Simulation summary

We ran r2SCAN+rVV10 on Cs5AgO2Te [P4/mmm] and found that its volume of the unit cell is 342.4 Å³ and its number of atoms in the cell is 9.
When Tl2UGeSe4 [P2/m] is calculated with r2SCAN+rVV10, the volume of the unit cell is 225.0 Å³ and the number of formula units Z is 1.
We ran r2SCAN meta-GGA on TaV2W3Mo6 [Cmmm] and found that its volume of the unit cell (24 atoms) is 371.5 Å³.
We ran r2SCAN meta-GGA on Al [Fm-3m] and found that its volume of the unit cell (4 atoms) is 63.50 Å³ and its volume per atom is 15.88 Å³.
When SrSbH [R3m] is calculated with r2SCAN meta-GGA, the volume of the unit cell (hexagonal axes) is 240.2 Å³ and the number of atoms in the cell is 9.
We ran DFT (PBEsol) on CoPd5 [Cmmm] and found that its volume of the unit cell is 167.9 Å³ and its number of formula units Z is 2.
When Th2Pt2Sn [Cmmm] is calculated with r2SCAN meta-GGA, the volume of the unit cell (Z = 2) is 244.7 Å³ and the volume per atom is 24.47 Å³.
When Sr2HfSnO6 [P4/mmm] is calculated with vdW-DF-C09, the volume of the unit cell is 137.4 Å³, the number of atoms in the cell is 10 and the volume per atom is 13.74 Å³.